* inyoite (CaB₃O₃(OH)₅·4H₂O): revPBE (remark: it relaxed far from the starting structure) bulk modulus B_0 13 GPa
* rhombohedral LaRuPd₂Ga₄ (R-3m): r2SCAN bulk modulus B_0 112 GPa